Within r2SCAN meta-GGA, Li2PtP [P-6m2] is found to have a formation energy per atom of -0.80 eV per atom.
TlSr [Pm-3m, cubic] was studied in DFT-LDA, where its formation energy per atom equals -0.53 eV per atom.
Within r²SCAN+rVV10, NiZrSe2 [P21/m] (no spin) is found to have a formation energy per atom of -1.11 eV per atom.
Zn2MgN2 [P-3m1, trigonal] was studied in r²SCAN+rVV10, where its formation energy per atom equals -0.37 eV per atom.
Within r2SCAN meta-GGA, ScCuS2 [P1, triclinic] (no spin) is found to have a formation energy per atom of -1.47 eV per atom.
Ba4Se2H2F8 [P-1, triclinic] was studied in r²SCAN+rVV10, where its formation energy per atom equals -3.12 eV per atom.
Within r2SCAN meta-GGA, CaPbCr2O6 [Imm2] is found to have a formation energy per atom of -2.21 eV per atom.
Within DFT (PBEsol), cubic perovskite PdSrH3 is found to have a formation energy per atom of -0.60 eV per atom.
Within r²SCAN+U, Fe5KO6 [P1, triclinic] is found to have a formation energy per atom of -1.49 eV per atom.
WFeP2 [P63/mmc] (no spin) was studied in r2SCAN meta-GGA, where its formation energy per atom equals -0.35 eV per atom.
Within r²SCAN+rVV10, Na2PtCl6 [P21/c] is found to have a formation energy per atom of -1.38 eV per atom. Experimentally, Na2PtCl6 (phase not stated) has a formation enthalpy of -272.1 kcal/mol (298 K).
Within r2SCAN meta-GGA, PbAs2O6 [P-31m, trigonal] is found to have a formation energy per atom of -1.39 eV per atom.